DFT results

Task: estimate the r2SCAN+U result for the nickel tin fluoride NiSnF6 (R-3).
Answer: heat capacity C_v at 50 K 30.4 J/(mol K), heat capacity C_v at 100 K 80.0 J/(mol K), heat capacity C_v at 200 K 138.4 J/(mol K), heat capacity C_v at 298 K 164.8 J/(mol K), heat capacity C_v at 600 K 189.6 J/(mol K) and heat capacity C_v at 1000 K 196.0 J/(mol K)